Compound, Space group, Theory, Result
Cs4MgS3, No. 2, r2SCAN+rVV10, cell volume (16 atoms) 591.4 Å³
Co2Fe3Mn, No. 164, MEAM (force field), volume of the unit cell (Z = 1) 70.25 Å³
AgInSn, No. 216, DFT-r2SCAN, cell volume 296.9 Å³; number of atoms in the cell 12
Al6As5P, No. 157, DFT-PBE, unit cell volume 276.3 Å³; number of atoms in the cell 12
AsLi3S3Te, No. 160, MACE-MPA-0 (machine-learned potential), "volume of the unit cell (hexagonal axes, Z = 3) 732.0 Å³"
Ag3SiTe4, I-42m, PET-OMat-S (machine-learned potential), conventional cell volume 499.1 Å³; number of atoms in the cell 16; volume per atom 31.20 Å³
LaSe2, No. 129, r2SCAN+rVV10, unit cell volume 153.3 Å³; number of atoms in the cell 6; volume per atom 25.55 Å³
CaC2-type C2Lu, No. 139, vdW-DF-cx, unit-cell volume (6 atoms) 74.64 Å³
A15 AlNb3, -, DFT-PBEsol, unit cell volume 135.8 Å³; number of formula units Z 2
CsLiO4Te, No. 82, DFT-PBE, cell volume V (14 atoms) 299.0 Å³
F6Fr3Sc, No. 87, DFT-r2SCAN, conventional cell volume (20 atoms) 463.1 Å³
WMoSiGe3, Amm2, DFT-r2SCAN, conventional cell volume (12 atoms) 175.6 Å³
Cu2Se2TeTi, No. 44, SevenNet-0 (machine-learned potential), unit-cell volume (12 atoms) 288.4 Å³
cinnabar-type HgTe, -, DFT-r2SCAN, conventional cell volume (6 atoms) 196.6 Å³
BiS2Sc, No. 15, DFT-r2SCAN, unit-cell volume (Z = 4) 396.0 Å³
La3O6Y, No. 156, AM05, cell volume V (10 atoms) 153.6 Å³
MoNa2O6Zr, No. 146, DFT-PBE, unit cell volume (hexagonal axes) 375.1 Å³; number of formula units Z 3
Cd2Ni3Pd4PtSc4Zn2, No. 42, DFT-PBEsol, unit cell volume (Z = 4) 977.1 Å³
GaAlB2Sb4, Cm, DFT-r2SCAN, unit cell volume 371.3 Å³; number of formula units Z 2; volume per atom 23.21 Å³
raspite (O4PbW), -, DFT-HSE06, unit-cell volume (24 atoms) 370.3 Å³
NiS2Se3Ta2, No. 63, r2SCAN+rVV10, unit cell volume (32 atoms) 676.2 Å³; volume per atom 21.13 Å³
Cs2Sn2Cl3Br3, P-4m2, PET-OMAD-S (machine-learned potential), conventional cell volume (10 atoms) 358.4 Å³; volume per atom 35.84 Å³
matlockite-type ClFSr, -, DFT-PBE, conventional cell volume 122.7 Å³; number of formula units Z 2
Cr2TaW, No. 225, DFT-r2SCAN, unit-cell volume 225.6 Å³; number of formula units Z 4
Se3TeZn4, No. 25, DFT-r2SCAN, unit cell volume 192.9 Å³; number of formula units Z 1
ordered W0.6Mo0.4, No. 166, EAM (force field), "unit cell volume (hexagonal axes, 15 atoms) 238.4 Å³"
AgMgPdSr, No. 160, r2SCAN+D3(BJ), unit cell volume (hexagonal axes) 287.1 Å³; number of formula units Z 3; volume per atom 23.93 Å³
Br2HfN2Ti, No. 25, MACE-MPA-0+D3(BJ) (machine-learned potential), unit cell volume 116.0 Å³; number of atoms in the cell 6
AlGeMo, No. 153, DFT-r2SCAN, unit cell volume (Z = 3) 134.3 Å³
HfO4Sn, No. 88, optB86b-vdW, unit-cell volume 272.0 Å³; number of formula units Z 4
ScSb3Se4Te2, R3m, MACE-MPA-0+D3(BJ) (machine-learned potential), "cell volume (hexagonal axes, 30 atoms) 816.9 Å³"
KS3Ta, No. 36, HSEsol, volume of the conventional unit cell 542.4 Å³; number of formula units Z 4; volume per atom 27.12 Å³